Simulation summary

tetragonal Co2NiRu in No. 123, neutral interstitial oxygen atom (O_i), 32-atom cell by HSE06 -> net spin magnetic moment per cell 54.36 μB, highest spin moment of any atom 2.310 μB
Ti9Co2Ru18B8 in P4/mbm by r2SCAN -> ΔHf -0.58 eV per atom
tetragonal CuTe2Zn in No. 122 by r2SCAN+rVV10 -> shear modulus 11 GPa, modulus of elasticity 32 GPa
LiCa2SiN3 in P21/c by r2SCAN -> single-axis rms displacement u_rms (Li, 0 K) 0.083 angstrom, single-axis rms displacement u_rms (Ca, 0 K) 0.049 angstrom, single-axis rms displacement u_rms (Si, 0 K) 0.042 angstrom, single-axis rms displacement u_rms (N, 0 K) 0.058 angstrom
monoclinic Ca3I8K2 in No. 12 by r2SCAN+rVV10 -> K-site Vzz -0.93 ×10²¹ V/m², asymmetry parameter of the electric field gradient at K 0.18, K quadrupolar coupling constant CQ (absolute value) 1.36 MHz, max. NQR freq. (K) 0.683 MHz
orthorhombic Ba4CuPt3 in No. 25 by r2SCAN -> intraband plasma frequency 2.93 eV, Fermi velocity vF (rms) 5.62 ×10⁵ m/s, ρλ 34.0 ×10⁻¹⁶ Ω m², minimum plasma frequency 2.32 eV, Drude plasma energy (maximum over directions) 3.47 eV, resistivity–mean free path product along the best axis 26.1 ×10⁻¹⁶ Ω m²
monoclinic AgSSeY in No. 4 by r2SCAN (remark: signs depend on the cell's orientation) -> second harmonic generation (SHG) coefficient d22 -11.7 pm/V, second harmonic generation (SHG) coefficient d16 7.37 pm/V, second harmonic generation (SHG) coefficient d23 -3.34 pm/V, second harmonic generation (SHG) coefficient d14 2.11 pm/V
ZnHfN2 in I41/amd by r2SCAN (remark: has imaginary modes; without LO-TO splitting) -> highest-frequency Γ mode without LO–TO splitting 581 cm⁻¹
trigonal C2GePb in No. 156 by r2SCAN+rVV10 -> cell volume per atom 15.2 Å³ per atom
NaYB12 in Fm-3m by r2SCAN -> interband ε2 at 3 eV 9.4, interband ε2 at 5 eV 8.1
Sr2CrSbO6 in C2/m, neutral Cr vacancy, Cr-rich by r2SCAN+U -> net magnetic moment change Δμ 4 μB
monoclinic CoMg2Sn2 in No. 15 by r2SCAN -> calculated electronic band gap Eg with SOC included 0.00 eV
tetragonal AcGe2IrRu in No. 119 by r2SCAN -> NN Ir–Ge separation 2.46 angstrom, NN Ru–Ge separation 2.46 angstrom, NN Ac–Ge separation 3.38 angstrom
monoclinic AgHg2InSe4 in No. 8 by r2SCAN+rVV10 -> Ag-site Vzz 6.98 ×10²¹ V/m², asymmetry parameter of the electric field gradient at Ag 0.19, In-site Vzz -8.77 ×10²¹ V/m², asymmetry parameter of the electric field gradient at In 0.17, In quadrupolar coupling constant CQ (absolute value) 164 MHz, max. NQR freq. (In) 27.2 MHz
orthorhombic IrMo3Ta4 in No. 47 by r2SCAN -> compression modulus 255 GPa
Cu2ZnGeSe4(001) [I-42m]/AlInN2(100) [Pmc2_1] [wurtzite (11-20)] heterojunction by r2SCAN+rVV10 with HSE06 band edges -> ΔEv (Cu2ZnGeSe4 relative to AlInN2) 0.453 eV, ΔEc (Cu2ZnGeSe4 relative to AlInN2) -1.27 eV
tetragonal Al2CaZn2 (1 0 1) surface in No. 139, terminated by half a plane of Ca over Al by r2SCAN -> workfunction 3.41 eV
orthorhombic perovskite BiInO3 in No. 33, XPS Bi 4f signal, reference: bismuth, in space group 166 by r2SCAN -> core-level binding energy referenced to the VBM 157.15 eV, ΔBE 0.15 eV, initial-state term of the binding energy shift ΔEB -1.08 eV, screening contribution to the core-level shift 1.23 eV
monoclinic AsBiO5Pb (1 1 -1) surface in No. 12, terminated by Pb over O, from the bulk band edges by r2SCAN -> VBM depth below vacuum 5.89 eV
BaPd5Sn3 in Cmcm by r2SCAN -> cell volume per atom 21.7 Å³ per atom
AgCdMnCl6 in P-31c by r2SCAN+U -> Mn quadrupolar coupling constant CQ (absolute value) 1.13 MHz, max. NQR freq. (Mn) 0.339 MHz, Cl-site Vzz -12.9 ×10²¹ V/m², asymmetry parameter of the electric field gradient at Cl 0.78, Cl quadrupolar coupling constant CQ (absolute value) 25.5 MHz, max. NQR freq. (Cl) 14.0 MHz
orthorhombic Br4CdLiNa in No. 74, lithium hopping between interstitial positions, ion charge: 1, path: the easiest by r2SCAN+rVV10 on a learned potential's paths -> Em 0.17 eV
cubic IrPt4U in No. 216 by r2SCAN -> interband ε2 at 3 eV 16, interband ε2 at 5 eV 9.0
tetragonal CrLaO4 in No. 141 by r2SCAN+U (remark: without LO-TO splitting) -> highest-frequency Γ mode without LO–TO splitting 868 cm⁻¹